thallium tantalum sulfide (Tl₃TaS₄) (I4̄3m, no. 217) | HSEsol | magnetization M 0.00 Bohr magnetons per atom
Rb2RaMgBr6 (Fm-3m) | r2SCAN+rVV10 | magnetization M 0.00 Bohr magnetons per atom
hafnium mercury boride (Hf₃Hg₂B₄) (P3̄m1, no. 164) | r2SCAN+rVV10 | magnetization M 0.00 Bohr magnetons per atom
rubidium strontium mercury antimonide (Rb₂SrHgSb₂) (Pmc2₁, no. 26) | r2SCAN+rVV10 | magnetization M 0.00 Bohr magnetons per atom
Zr₃Bi intermetallic (Pm3̄n, no. 223) | r2SCAN | magnetization M 0.00 Bohr magnetons per atom
CsLi₂O₃H₃ (P2₁/m, no. 11) | r2SCAN | magnetization M 0.00 Bohr magnetons per atom
NpOsGa (Imma) | PBE | magnetization M 0.00 Bohr magnetons per atom
GaNbO4 (C2/m) | r2SCAN+rVV10 | magnetization M 0.00 Bohr magnetons per atom
BiBr₂Cl (C2/m, no. 12) | r2SCAN+rVV10 | magnetization M 0.00 Bohr magnetons per atom
SbSBr (Pmmn) | r2SCAN+D4 | magnetization M 0.00 Bohr magnetons per atom
potassium molybdenum oxide (KMo₂O₆) (P4/m, no. 83) | r2SCAN (remark: the magnetic order is undecided) | magnetization M 0.03 Bohr magnetons per atom
Rb₃TeO₄F (P4̄3m, no. 215) | r2SCAN | magnetization M 0.00 Bohr magnetons per atom